Computed values

| Crystal | Symmetry | Theory | Remark | Result |
|---|---|---|---|---|
| hafnium(II) oxide | Fm-3m, #225 | DFT-PBEsol | - | cell volume 91.57 Å³; number of atoms in the cell 8 |
| In5Ga2 | P-1 | DFT-r2SCAN | - | cell volume 175.4 Å³; number of atoms in the cell 7 |
| Ti$_{2}$Pt$_{2}$GeSi | R3m, #160 | SevenNet-0 (machine-learned potential) | - | cell volume (hexagonal axes) 315.4 Å³; number of formula units Z 3 |
| olivine dimagnesium silicate | - | SevenNet-l3i5 (machine-learned potential) | - | cell volume 299.9 Å³; number of atoms in the cell 28 |
| RbAu$_{4}$In$_{6}$ | P-6m2, #187 | DFT-PBE | - | cell volume 271.5 Å³; number of formula units Z 1 |
| Sr4CaS5 | I4/mmm | mBEEF | - | cell volume (20 atoms) 545.4 Å³; volume per atom 27.27 Å³ |
| Sc$_{3}$BiO | Pm-3m, #221 | LAK | - | cell volume 94.39 Å³; number of formula units Z 1 |
| Er$_{9}$Zr$_{2}$Co$_{2}$Ni$_{6}$Bi$_{11}$ | C2, #5 | r2SCAN+rVV10 | - | cell volume (60 atoms) 1372 Å³; volume per atom 22.87 Å³ |
| lead niobate | C2/c, #15 | DFT-r2SCAN | - | cell volume (Z = 4) 475.9 Å³ |
| ZrFe$_{2}$SiP | I4mm, #107 | DFT-r2SCAN | - | cell volume 131.5 Å³; number of formula units Z 2 |
| Rb2KTaNb2O9 | P3m1 | DFT-HSE06 | - | cell volume (Z = 1) 199.6 Å³ |
| RuRhGa$_{2}$ | P4/mmm, #123 | PET-OMat-S (machine-learned potential) | - | cell volume (4 atoms) 55.62 Å³ |
| TiMnPb | P6$_{3}$/mmc, #194 | MS-PBEl | doubtful | cell volume 112.6 Å³; number of atoms in the cell 6; volume per atom 18.77 Å³ |
| ferroelectric orthorhombic hafnium dioxide | - | DFT-PBE | doubtful | cell volume 135.1 Å³; number of formula units Z 4 |
| AlPTe$_{3}$Se | P1, #1 | optB88-vdW | - | cell volume (Z = 1) 186.8 Å³ |
| BaRaZrSnO$_{6}$ | F-43m, #216 | DFT-HSE06 | - | cell volume (40 atoms) 582.1 Å³ |